Simulation summary

Within DFT-r2SCAN, Zr3PdSi3 [C2/m] is found to have a unit-cell volume of 483.8 Å³ and a number of atoms in the cell of 28. Within rSCAN, GaAlNAs [Pmm2] is found to have a unit-cell volume of 64.12 Å³, a number of formula units Z of 1 and a volume per atom of 16.03 Å³. Within rev-vdW-DF2, Cd [I4/mmm, #139] is found to have a unit-cell volume of 45.04 Å³ and a number of atoms in the cell of 2. Within DFT-r2SCAN, rock-salt LiCl [Fm-3m] is found to have a unit-cell volume (Z = 4) of 134.0 Å³. Within DFT-r2SCAN, NiCo2Al3 [P4/mmm] is found to have a unit-cell volume (6 atoms) of 68.55 Å³. AgHf4C2S [P-6m2, #187] was studied in optB88-vdW, where its unit-cell volume (8 atoms) equals 126.9 Å³. Within r2SCAN+D3(BJ), Ga3InSe4 [Cm, #8] is found to have a unit-cell volume of 411.9 Å³, a number of formula units Z of 2 and a volume per atom of 25.75 Å³. Within r2SCAN+D3(BJ)-ATM, Sn2ZnHgSb4 [I-4, #82] is found to have a unit-cell volume of 524.1 Å³ and a number of formula units Z of 2.